Simulation summary

Formula; Symmetry; Method; Result
CaFe₂PN; Cmcm; r2SCAN; "maximum spin moment within an atomic sphere 2.38 μB; energy change from the most favourable altermagnetic order to the most favourable competing order -236 meV per magnetic atom"
Ta₅Co₄P₄; I4/m; r2SCAN; maximum spin moment within an atomic sphere 0.85 μB
Mn₄Pd₅Cu; Pmmm; r2SCAN; maximum spin moment within an atomic sphere 4.12 μB
Mn2Pt5Ga; Pbam; r2SCAN; "maximum spin moment within an atomic sphere 4.09 μB; energy change from the most favourable altermagnetic order to the most favourable competing order -21 meV per magnetic atom"
MnCo2GaC; P4/mmm; r2SCAN; maximum spin moment within an atomic sphere 2.46 μB
EuZn₂; Imma; r2SCAN; maximum spin moment within an atomic sphere 6.82 μB
C4H10Co2Cs2O12P4; P21/c; r2SCAN+rVV10; "maximum spin moment within an atomic sphere 2.46 μB; mean spin splitting ⟨ΔEs⟩ of the filled bands (topmost 1 eV) 0.004 eV; mean spin splitting ⟨ΔEs⟩ of the empty bands (lowest 1 eV) 0.005 eV; energy change from the most favourable altermagnetic order to the most favourable competing order 0.0 meV per magnetic atom"
VRh₄Zn₂Sn; P4/mmm; r2SCAN; maximum spin moment within an atomic sphere 1.30 μB